First-principles data

Ba2SrNpS6 (space group P21/c); HSE06; computed band gap: 1.73 eV